Simulation summary

compound & symmetry & system & observed & functional & remark & result \\
\hline
fergusonite yttrium orthoniobate & C2/c & - & optical gap = 4.3 eV (luminescence excitation spectrum) & DFT-r2SCAN & - & calculated bandgap 4.14 eV \\
Ag3Pd2Ca2 & C2/m & - & - & DFT-r2SCAN & - & stiffness coefficient c46 7.7 GPa \\
Zr2Ru3Al & P4/mmm & - & - & DFT-r2SCAN & - & bulk modulus 200 GPa \\
Al2Y6O(110) slab & Fm-3m & - & - & DFT-PBEsol & perhaps lowered by a distortion & surface energy σ 1.29 J m⁻² \\
In3SbTe2 & Immm & at 0.5 GPa & - & HISS+SOC & - & calculated bandgap 0.00 eV \\
RhFe4Hf & F-43m & - & - & DFT-r2SCAN & - & Im ε_inter at ħω = 3 eV 15; Im ε_inter at ħω = 5 eV 10 \\
Bi2Pd9Mg & P4/mmm & - & - & DFT-r2SCAN & - & absorption cross section per unit volume of a small sphere in water from 400 to 700 nm 12 μm²/μm³; absorption cross section per unit volume of a small sphere in water from 700 to 1350 nm 3.2 μm²/μm³ \\
Nb2TaSb & P42/mmc & - & - & DFT-r2SCAN & - & Im ε_inter at ħω = 0.5 eV 87; Im ε_inter at ħω = 0.75 eV 55; Im ε_inter at ħω = 1 eV 40; Im ε_inter at ħω = 1.25 eV 35; Im ε_inter at ħω = 1.5 eV 37; Im ε_inter at ħω = 2 eV 26 \\
Co9WNb2 & P4/mmm & - & - & r²SCAN with spin–orbit coupling & - & Nb orbital magnetic moment (spin quantization axis along c) -0.004 μ_B \\
PuUTl2S4 & P2/m & - & - & r²SCAN+rVV10 & - & average atomic basin volume of thallium from Bader analysis 30.3 Å3; average atomic basin volume of uranium from Bader analysis 20.9 Å3; average atomic basin volume of plutonium from Bader analysis 20.8 Å3; average atomic basin volume of sulfur from Bader analysis 28.3 Å3 \\
Mn3Co4Al & Cmmm & +2.25% biaxial strain in the (001) plane & - & DFT-PBEsol & - & volume 11.4 Å³ per atom \\
YFe2C2 & Fddd & - & - & DFT-r2SCAN & - & formation energy -0.13 eV/atom \\